| compound | symmetry | system | method | result |
|---|---|---|---|---|
| Ca2ScAlS5 | Cmc21 | at 300 K | r²SCAN | κph 2.1 W/(m·K); lattice thermal conductivity κ_pure of isotopically pure material 2.1 W/(m·K); κph with boundary scattering for 100 nm grains 1.8 W/(m·K); phonon thermal diffusivity Dph 1.2 mm²/s; volumetric specific heat at constant volume 1.76 MJ/(m³ K); heat-capacity-weighted mean anharmonic linewidth relative to frequency (%) 2.2 |
| rhombohedral F3Ga | - | conduction electrons | r2SCAN + spin-orbit coupling | absolute Seebeck coefficient S(T = 900 K) at doping level N = 1e+18 cm⁻³ -550 μV K⁻¹; absolute Seebeck coefficient S(T = 900 K) at doping level N = 1e+19 cm⁻³ -353 μV K⁻¹; absolute Seebeck coefficient S(T = 900 K) at doping level N = 1e+20 cm⁻³ -168 μV K⁻¹ |